DFT results

Task: estimate the r2SCAN result for PbSn4Te5 in I4/mmm.
Answer: conventional cell volume (Z = 2) 657.9 Å³ and volume per atom 32.89 Å³

Q: What does PBEsol give for CaNb2O6 in Pbcn?
A: The unit cell volume (Z = 4) is 447.8 Å³.

Task: estimate the r²SCAN+rVV10 result for LiIn3GaP3TeS in P2.
Answer: unit cell volume (Z = 2) 497.2 Å³ and volume per atom 24.86 Å³

Q: What does PBEsol give for TiGeO4 in I-4m2?
A: The unit cell volume is 132.7 Å³ and the number of atoms in the cell is 12.